Simulation summary

BEEF-vdW gives GeSi₅ in No. 13 a V/N of 20.9 Å³ per atom. r²SCAN predicts that Th2HTe3 in Ibam has a V/N of 28.7 Å³ per atom. r²SCAN gives ReMnIr₆ in No. 123 a V/N of 14.2 Å³ per atom. DFT-LDA predicts that RbSbO2 in C2/c (remark: doubtful: it relaxed to a cell whose proportions differ from the given one's by over 8%) has a V/N of 19.4 Å³ per atom. r²SCAN+rVV10 predicts that CdBeSe₂ in No. 122 has a V/N of 21.9 Å³ per atom. r²SCAN gives CuBeTiPN4 in I-4 a V/N of 9.6 Å³ per atom. r²SCAN+U gives CuFeSc₂O₅ in No. 31 a V/N of 11.6 Å³ per atom. r²SCAN+rVV10 gives Cd2Be2SeTe3 in P3m1 a V/N of 26.8 Å³ per atom. HSE06+D3(BJ) predicts that PS₂ in No. 4 has a V/N of 20.7 Å³ per atom. r²SCAN predicts that a random alloy of Ti3.75Sc1.25Si3 in P63/mcm has a V/N of 16.3 Å³ per atom. PET-OMat-S (machine-learned potential) predicts that LaTi2Si4 in I4/mmm has a V/N of 17.1 Å³ per atom. r²SCAN+rVV10 gives RbAmTe₂ in No. 166 a V/N of 38.6 Å³ per atom.